DFT (r2SCAN) predicts that monoclinic Ba1 Mo3 O10 (P21/c, monoclinic) has an enthalpy of formation of -2.36 eV/atom.
PET-OMAD-S (machine-learned potential) predicts that orthorhombic Cd1 Ge6 W3 Zn2 (Fmmm, orthorhombic) has an enthalpy of formation of 0.37 eV/atom.
DFT (r2SCAN) gives trigonal Al1 O6 Pt1 Rh1 (P-31c, trigonal) an enthalpy of formation of -1.37 eV/atom.
DFT (r2SCAN) predicts that rhombohedral ordered SnS0.125Se0.375Te0.5 (R-3m, rhombohedral) has an enthalpy of formation of -0.33 eV/atom.
r2SCAN+U+rVV10 predicts that GaV3O9 (C2/c) has an enthalpy of formation of -2.23 eV/atom.
r2SCAN+U predicts that orthorhombic Ba1 O4 Ti2 (Immm, orthorhombic) has an enthalpy of formation of -3.04 eV/atom.
r2SCAN+rVV10, corrected for spin-orbit coupling predicts that francisite (BiCu3O2(SeO3)2Cl) has an enthalpy of formation of -0.94 eV/atom.
r2SCAN+rVV10 predicts that orthorhombic Rb2 S2 Se2 U1 (Immm, orthorhombic) has an enthalpy of formation of -1.36 eV/atom.
DFT (r2SCAN) predicts that trigonal Mo2 S7 Sc1 Si1 (P312, trigonal) has an enthalpy of formation of -1.16 eV/atom.
DFT (r2SCAN) predicts that SrPd2In3 (C2/m) has an enthalpy of formation of -0.62 eV/atom.
HSEsol predicts that monoclinic Cu16 O1 Se24 Sn8 Te7 Zn8 (Cm, monoclinic) has an enthalpy of formation of -0.47 eV/atom.
r2SCAN+D3(BJ)-ATM predicts that TiIrHgAl (F-43m) has an enthalpy of formation of -0.38 eV/atom.
DFT (r2SCAN) predicts that tetragonal Ni1 Pt1 Ti1 Zn1 (I-4m2, tetragonal) has an enthalpy of formation of -0.67 eV/atom.
DFT (r2SCAN) gives cubic ordered In1.5Ga0.5O3 (Ia-3, cubic) an enthalpy of formation of -1.87 eV/atom.
DFT (r2SCAN) predicts that rhombohedral Au1 Ca2 Cl1 O2 (R-3m, rhombohedral) has an enthalpy of formation of -2.36 eV/atom.
r2SCAN+rVV10 predicts that orthorhombic Lu1 S1 Se2 (Cmcm, orthorhombic) has an enthalpy of formation of -1.39 eV/atom.
DFT (r2SCAN) gives orthorhombic Ag5 F2 O4 Se1 (Amm2, orthorhombic) an enthalpy of formation of -0.60 eV/atom.
DFT (r2SCAN) predicts that BiCuTeO6 (Pc) has an enthalpy of formation of -0.93 eV/atom.
DFT (r2SCAN) predicts that cubic Laves phase TaBe2 has an enthalpy of formation of -0.22 eV/atom.
hybrid DFT (HSE06) gives orthorhombic Pd1 Sn2 Sr1 (Cmcm, orthorhombic) an enthalpy of formation of -0.75 eV/atom.
DFT (r2SCAN) gives IrCu2 (P-3m1) an enthalpy of formation of 0.06 eV/atom.
r2SCAN+rVV10 gives trigonal Cl1 Cr1 Te1 (P3m1, trigonal) an enthalpy of formation of -0.95 eV/atom.
DFT (r2SCAN) predicts that orthorhombic Ca2 F11 Pa1 (Ibam, orthorhombic) has an enthalpy of formation of -3.50 eV/atom.
DFT (r2SCAN) gives orthorhombic C2 Hf2 N1 Nb1 (Imm2, orthorhombic) an enthalpy of formation of -1.27 eV/atom.
r2SCAN+D4 gives rhombohedral ordered Mg0.25Cd0.5Zn0.25Se (R3m, rhombohedral) (remark: doubtful: it includes the strain energy of another functional's geometry) an enthalpy of formation of -0.93 eV/atom.
DFT (r2SCAN) predicts that monoclinic Ag2 S3 Si1 (P21/c, monoclinic) has an enthalpy of formation of -0.47 eV/atom.
BLYP predicts that trigonal Br1 Cs3 I2 (P-3m1, trigonal) has an enthalpy of formation of -1.99 eV/atom.
r2SCAN+rVV10 gives orthorhombic As2 Cs2 Lu1 Na1 (Ibam, orthorhombic) an enthalpy of formation of -0.96 eV/atom.
DFT (r2SCAN) predicts that cubic Ag1 In1 Zr1 (F-43m, cubic) has an enthalpy of formation of -0.16 eV/atom.
DFT (r2SCAN) predicts that cubic La7 Sb1 (Fm-3m, cubic) has an enthalpy of formation of -0.32 eV/atom.
PBE+U predicts that orthorhombic Ba1 F4 Ni1 (Cmc21, orthorhombic) has an enthalpy of formation of -3.27 eV/atom.
RPA@r2SCAN gives rhombohedral F6 In1 P1 (R-3, rhombohedral) an enthalpy of formation of -2.52 eV/atom.